r²SCAN gives Dy2Cu2In in P4/mbm, no. 127 a reflectance (450 nm) of 47 %, a reflectance (550 nm) of 44 %, a reflectance (633 nm) of 53 % and a reflectance (650 nm) of 54 %. r²SCAN predicts that ScFe2Ga2C in P4/mmm, no. 123 has a reflectance (450 nm) of 45 %, a reflectance (550 nm) of 42 %, a reflectance (633 nm) of 45 % and a reflectance (650 nm) of 46 %. r2SCAN+rVV10 gives SrCa2N in R-3m a reflectance (450 nm) of 23 %, a reflectance (550 nm) of 39 %, a reflectance (633 nm) of 46 % and a reflectance (650 nm) of 48 %. r²SCAN predicts that La3Ag2Zn7 in R-3m, no. 166 has a reflectance (450 nm) of 63 %, a reflectance (550 nm) of 63 %, a reflectance (633 nm) of 61 % and a reflectance (650 nm) of 61 %. r²SCAN predicts that Y3Pt4Ga2 in C2/m, no. 12 has a reflectance (450 nm) of 45 %, a reflectance (550 nm) of 47 %, a reflectance (633 nm) of 56 % and a reflectance (650 nm) of 57 %. r²SCAN predicts that SrNiAs in P-6m2, no. 187 has a reflectance (450 nm) of 24 %, a reflectance (550 nm) of 48 %, a reflectance (633 nm) of 45 % and a reflectance (650 nm) of 49 %. r²SCAN predicts that Hf3Ir2Ga3 in P-62m, no. 189 has a reflectance (450 nm) of 52 %, a reflectance (550 nm) of 56 %, a reflectance (633 nm) of 56 % and a reflectance (650 nm) of 56 %. r2SCAN+rVV10 predicts that LaSb3 in C2/m, no. 12 has a reflectance (450 nm) of 57 %, a reflectance (550 nm) of 56 %, a reflectance (633 nm) of 56 % and a reflectance (650 nm) of 56 %. r²SCAN gives Ca2Pt3AgZn4 in P-4m2, no. 115 a reflectance (450 nm) of 55 %, a reflectance (550 nm) of 66 %, a reflectance (633 nm) of 64 % and a reflectance (650 nm) of 64 %. r²SCAN gives Ba2PdPt3Sb4 in P-4m2, no. 115 a reflectance (450 nm) of 37 %, a reflectance (550 nm) of 40 %, a reflectance (633 nm) of 48 % and a reflectance (650 nm) of 50 %. r²SCAN gives PdPtIn2 in Fm-3m, no. 225 a reflectance (450 nm) of 43 %, a reflectance (550 nm) of 43 %, a reflectance (633 nm) of 42 % and a reflectance (650 nm) of 50 %. r²SCAN predicts that Sr2LaPt4Ga3 in P-4m2, no. 115 has a reflectance (450 nm) of 41 %, a reflectance (550 nm) of 51 %, a reflectance (633 nm) of 51 % and a reflectance (650 nm) of 50 %. r²SCAN gives CuAsF6 in Fm-3m, no. 225 a reflectance (450 nm) of 18 %, a reflectance (550 nm) of 29 %, a reflectance (633 nm) of 27 % and a reflectance (650 nm) of 27 %. r²SCAN gives DyPdGa in Pnma, no. 62 a reflectance (450 nm) of 42 %, a reflectance (550 nm) of 52 %, a reflectance (633 nm) of 61 % and a reflectance (650 nm) of 62 %. r²SCAN gives HfZrN in P3m1, no. 156 a reflectance (450 nm) of 43 %, a reflectance (550 nm) of 46 %, a reflectance (633 nm) of 47 % and a reflectance (650 nm) of 47 %. r²SCAN predicts that Sc4NiSi8 in Pmm2, no. 25 has a reflectance (450 nm) of 51 %, a reflectance (550 nm) of 52 %, a reflectance (633 nm) of 53 % and a reflectance (650 nm) of 53 %. r²SCAN predicts that Nb2VB4 in Immm has a reflectance (450 nm) of 49 %, a reflectance (550 nm) of 51 %, a reflectance (633 nm) of 50 % and a reflectance (650 nm) of 50 %. r²SCAN gives Ti3Mn2Fe in P4/mmm, no. 123 a reflectance (450 nm) of 47 %, a reflectance (550 nm) of 46 %, a reflectance (633 nm) of 47 % and a reflectance (650 nm) of 48 %. r²SCAN predicts that MnSi2 in P4/mmm, no. 123 has a reflectance (450 nm) of 43 %, a reflectance (550 nm) of 43 %, a reflectance (633 nm) of 45 % and a reflectance (650 nm) of 44 %. r²SCAN predicts that Ti4GaSbN2 in P-6m2, no. 187 has a reflectance (450 nm) of 51 %, a reflectance (550 nm) of 57 %, a reflectance (633 nm) of 55 % and a reflectance (650 nm) of 55 %. r²SCAN gives HfIr2Pd in P4/mmm, no. 123 a reflectance (450 nm) of 53 %, a reflectance (550 nm) of 46 %, a reflectance (633 nm) of 50 % and a reflectance (650 nm) of 51 %. r²SCAN predicts that BaPdPtSn2 in P4/nmm, no. 129 has a reflectance (450 nm) of 42 %, a reflectance (550 nm) of 58 %, a reflectance (633 nm) of 67 % and a reflectance (650 nm) of 67 %. r²SCAN predicts that YNi2Zn9 in I4_1/amd, no. 141 has a reflectance (450 nm) of 60 %, a reflectance (550 nm) of 56 %, a reflectance (633 nm) of 59 % and a reflectance (650 nm) of 60 %. r²SCAN gives TaNi7P2 in I4/mmm, no. 139 a reflectance (450 nm) of 51 %, a reflectance (550 nm) of 56 %, a reflectance (633 nm) of 61 % and a reflectance (650 nm) of 61 %. r2SCAN+rVV10 gives Sr2AuGaP in P21/m a reflectance (450 nm) of 42 %, a reflectance (550 nm) of 33 %, a reflectance (633 nm) of 31 % and a reflectance (650 nm) of 33 %. r²SCAN predicts that Ta3Rh4Pd in Pmma, no. 51 has a reflectance (450 nm) of 57 %, a reflectance (550 nm) of 58 %, a reflectance (633 nm) of 58 % and a reflectance (650 nm) of 58 %. r²SCAN predicts that MgIn12Bi3 in P4/mmm, no. 123 has a reflectance (450 nm) of 82 %, a reflectance (550 nm) of 82 %, a reflectance (633 nm) of 82 % and a reflectance (650 nm) of 83 %. r²SCAN gives Mo6AlSn in Pm-3, no. 200 a reflectance (450 nm) of 57 %, a reflectance (550 nm) of 60 %, a reflectance (633 nm) of 59 % and a reflectance (650 nm) of 59 %. r²SCAN gives ZrCu6In6 in Immm, no. 71 a reflectance (450 nm) of 63 %, a reflectance (550 nm) of 57 %, a reflectance (633 nm) of 56 % and a reflectance (650 nm) of 56 %. r²SCAN predicts that Ca4Ag3Au in Pmm2, no. 25 has a reflectance (450 nm) of 63 %, a reflectance (550 nm) of 65 %, a reflectance (633 nm) of 65 % and a reflectance (650 nm) of 66 %. r²SCAN gives ZnGa3Al2 in P-1, no. 2 a reflectance (450 nm) of 89 %, a reflectance (550 nm) of 86 %, a reflectance (633 nm) of 82 % and a reflectance (650 nm) of 82 %. r²SCAN gives V2PtGe in P4/mmm, no. 123 a reflectance (450 nm) of 48 %, a reflectance (550 nm) of 51 %, a reflectance (633 nm) of 53 % and a reflectance (650 nm) of 53 %.